Calculated properties

Ir3V (No. 221) by DFT-PBEsol => B0 357 GPa
Zr3N2 (No. 166), P = 3 GPa by vdW-DF-cx => cell volume per atom 14.1 Å3/atom
CuRb2Cs3SbAs (No. 160) by hybrid DFT (HSE06) => formation enthalpy -0.39 eV atom⁻¹
MgCoSn3 (C2/m) by DFT (r2SCAN) => ε″ (interband, 3 eV) 24, ε″ (interband, 5 eV) 5.9
Sr3GeO (Pnma) by r2SCAN + SOC (remark: The undoped crystal's own electrons and holes change the coefficient by 10 μV/K or more up to 10¹⁸ per cm³ at 600 K and up to 10¹⁹ at 900 K, and the second set's often at heavier doping and lower temperature too. Those values hang on the gap, and on giving electrons and holes the same relaxation time. r2SCAN usually makes a gap too narrow. HSE06 gives these bands a gap of 0.70 eV) => intrinsic carrier density at 300 K 1.7e+14 cm⁻³, intrinsic carrier density at 600 K 1.2e+17 cm⁻³, intrinsic carrier density at 900 K 1.7e+18 cm⁻³
ReTi2B2 (No. 127), n-type conduction by HSE06 + SOC => thermopower at 900 K for a doping level of 1e+18 cm⁻³ 16 μV/K, thermopower at 900 K for a doping level of 1e+19 cm⁻³ 16 μV/K, thermopower at 900 K for a doping level of 1e+20 cm⁻³ 16 μV/K, thermopower at 900 K for a doping level of 1e+21 cm⁻³ 14 μV/K
CuSnSbO6 (P42nm), 121Sb Mössbauer spectrum by DFT (r2SCAN) => Sb isomer shift δ (vs. InSb) 8.15 mm/s, Sb Mössbauer quadrupole coupling constant e²qQ 2.36 mm/s, electric field gradient Vzz at Sb -5.39 ×10²¹ V/m², asymmetry parameter of the electric field gradient at Sb 0.43
Co2Sc5Sb (No. 140) by DFT (r2SCAN) => plasma frequency 1.78 eV, rms Fermi velocity ⟨v_F²⟩^(1/2) 1.86 ×10⁵ m/s, ρ·λ 31.7 ×10⁻¹⁶ Ω m², minimum plasma energy ħω_p 1.62 eV, largest principal plasma frequency 1.85 eV, ρ0λ along the best axis 29.2 ×10⁻¹⁶ Ω m²
PtCaGe2 (No. 63) by DFT (r2SCAN) => ⟨ε2^inter⟩ (800–2500 nm) 24
W2La2C3 (No. 14) by DFT (r2SCAN) => formation enthalpy -0.26 eV atom⁻¹
C3H4Cl2N4O4 (Cc) by r2SCAN+rVV10 => E_above_hull 662 meV/atom, E_coh per atom 3.97 eV atom⁻¹, volumetric mass density 1.93 g/cm^3
Sn3TiO8 (No. 71) by DFT (r2SCAN) => specific heat capacity at 300 K 0.421 J g⁻¹ K⁻¹
In0.75Al0.25As0.9375P0.0625/In0.4375Al0.5625As on InP(001) by HSE06 + SOC => conduction band lineup (In0.4375Al0.5625As measured from In0.75Al0.25As0.9375P0.0625) 0.400 eV, valence band lineup (In0.75Al0.25As0.9375P0.0625 measured from In0.4375Al0.5625As) 0.192 eV, computed bandgap of In0.75Al0.25As0.9375P0.0625 0.936 eV, computed bandgap of In0.4375Al0.5625As 1.528 eV
InNdBaO4 (No. 14), (1 0 -1) surface plane, top layer O, then O and BaInO, from the bulk band edges by hybrid DFT (HSE06) (remark: 4f levels left out) => surface ionization energy 6.11 eV
Ti4TeO11 (No. 2) by hybrid DFT (HSE06) => formation enthalpy -2.60 eV atom⁻¹
GaPtTa6 (No. 200) by DFT (r2SCAN) => CIELAB lightness L* 84, CIELAB a* -2, color parameter b* 5, CIELAB chroma C* 5